Sn₂Ni₂La [I4/mmm] | DFT-r2SCAN | states at Fermi level with spin-orbit coupling 0.75 per eV per atom
PdPt₂Ge [C2/m] | DFT-r2SCAN | states at Fermi level with spin-orbit coupling 0.15 per eV per atom
Ba7Mg2Au2 [Cmmm] | DFT-r2SCAN | states at Fermi level with spin-orbit coupling 0.99 per eV per atom
Bi₂PdHo₅ [Pnma] | r2SCAN+rVV10 (remark: 4f levels left out) | states at Fermi level with spin-orbit coupling 0.57 per eV per atom
Sn₄Cu₄Ca₃ [C2/m] | DFT-r2SCAN | states at Fermi level with spin-orbit coupling 0.45 per eV per atom
Al₄ZnIr₃Ca₂ [P-4m2] | DFT-r2SCAN | states at Fermi level with spin-orbit coupling 0.47 per eV per atom | cohesive energy with spin-orbit coupling 4.59 eV/atom
Fe₃Ta₂Ti [P4/mmm] | DFT-r2SCAN | states at Fermi level with spin-orbit coupling 0.58 per eV per atom | cohesive energy with spin-orbit coupling 5.69 eV/atom
SnIr₂LaP [P4/nmm] | DFT-r2SCAN | states at Fermi level with spin-orbit coupling 0.32 per eV per atom